CrCuAl (P4/nmm), (110) surface, 8.3 Å film by HSE06 -> work function 5.0 eV
Lu2Ba3O7 (I4/mmm, No. 139), (1 0 5)-oriented surface, top layer BaLu2O2, then Ba by r2SCAN -> work function 3.9 eV
hexagonal MnNiGa (P63/mmc), (0001) surface by r2SCAN -> work function 3.7 eV
La6Sb5Te (C2/m, No. 12), (0 1 0)-oriented surface, top layer La2Sb2, then La2Sb2 by r2SCAN+rVV10 -> work function 3.5 eV
Sn3Ni8Mn5 (R-3m, No. 166), (11-20)-oriented surface by r2SCAN -> work function 4.5 eV
Mg2Rh3Sb2 (R3m), (01-12) surface, ending in Rh over 2 Sb by r2SCAN -> work function 4.6 eV
TlCoTe2 (P-3m1), (01-13) surface by r2SCAN -> work function 4.2 eV
SnRh2 (Pnma, No. 62), (0 0 1)-oriented surface, 8.0 Å film by r2SCAN -> work function 4.6 eV
Ga7Y2 (C2/m, No. 12), (1 1 2)-oriented surface by r2SCAN -> work function 3.8 eV
PdPt5 (Cmmm), (130) surface by r2SCAN -> work function 5.3 eV
ZrMg7 (I4/mmm, No. 139), (1 0 1)-oriented surface, top layer half a layer of Mg, then Mg, Mg, Mg and Zr by r2SCAN -> work function 3.7 eV
Ag2CaSr2 (P4/mbm, No. 127), (2 0 1)-oriented surface, top layer Ag, then Sr by r2SCAN -> work function 2.8 eV
Pt4PrB (P6/mmm, No. 191), (0001)-oriented surface, top layer 3 Pt, then PrB2 by r2SCAN -> work function 5.3 eV
Cu2LaSi2 (I4/mmm, No. 139), (1 0 1)-oriented surface, top layer half a layer of La, then Cu by r2SCAN -> work function 2.5 eV
Ga2AuPt (Pmc21, No. 26), (1 1 0)-oriented surface, 9.3 Å film by r2SCAN -> work function 4.3 eV
Ga4Ag2Sc3 (C2/m, No. 12), (0 0 1)-oriented surface, 14.5 Å film by r2SCAN+rVV10 -> work function 4.2 eV